Calculated properties

Within r2SCAN+DMFT at 600 K with a fixed double counting, GaCo3Gd3 (Cmcm, no. 63) (remark: with mostly assumed scattering) is found to have a κ_e(600 K) from paramagnetic DMFT of 16.4 W/m·K.